Calculated properties

Crystal, Symmetry, Theory, Result
GaAlPAs, P3m1, HSE06, cell volume 86.48 Å³; number of atoms in the cell 4; volume per atom 21.62 Å³
La2Ni4Sb2CN, #12, HSE06, volume of the conventional unit cell (Z = 2) 328.5 Å³